Simulation summary

Task: estimate the PET-MAD, by thermodynamic integration result for hexagonal Zr5Sn3B in #193.
Answer: melting temperature Tm calculated with a foundation potential 2447 K, ΔH_fus (uMLIP) 438.3 kJ/mol and ΔV/V on melting (uMLIP) 9.2 %

Q: What does PET-MAD, by thermodynamic integration give for hexagonal Sc5Sn3 in #193?
A: The melting temperature Tm calculated with a foundation potential is 2217 K, the ΔH_fus (uMLIP) is 268.0 kJ/mol and the ΔV/V on melting (uMLIP) is 6.3 %.
Measurements on it find a melting point of 2073 K (DTA).

Q: What does PET-MAD, by thermodynamic integration give for Ba2Mg17 in R-3m?
A: The melting temperature Tm calculated with a foundation potential is 1030 K, the ΔH_fus (uMLIP) is 238 kJ/mol and the ΔV/V on melting (uMLIP) is 4.6 %.
As measured, Ba2Mg17 (R-3m) has a melting point of 707 °C.

Task: estimate the PET-OMat, by thermodynamic integration result for trigonal Ni2In3 in #164.
Answer: melting temperature Tm calculated with a foundation potential 950 K, ΔH_fus (uMLIP) 81.5 kJ/mol and ΔV/V on melting (uMLIP) 8.1 %